Calculated properties

- zinc aluminum oxide (Zn3Al24O40) (Cm): r2SCAN, harmonic highest phonon frequency calculated with r2SCAN 897 cm⁻¹, lowest wavenumber of the cell-doubling phonons calculated with r2SCAN (negative if imaginary) 30 cm⁻¹, first phonon band gap edge ratio from r2SCAN (upper/lower, 1 when there is no gap) 1.01, harmonic vibrational heat capacity per unit volume at 298 K calculated with r2SCAN 2.892 MJ/(m³·K)